Calculated properties

Interstitial H in 21R-SiC in R3m (in the growth that favours it most) was studied in r²SCAN with HSE06 band edges, where its formation energy with Fermi level in mid gap equals 2.68 eV.

Magnesium-site aluminum in Ba4MgSi2N6 in Fddd (optimal growth conditions for forming the defect) was studied in r²SCAN with HSE06 band edges, where its formation energy with Fermi level in mid gap equals 0.49 eV.